CoNi7Si2 in No. 139 was studied in MACE-MPA-0 (machine-learned potential) (remark: not the ground state), where its lowest optical phonon frequency at Γ (imaginary shown as negative) equals 111.5 cm-1.

Within HSE06 hybrid DFT, Mg2VN3 in No. 15 is found to have a calculated band-gap energy of 1.39 eV.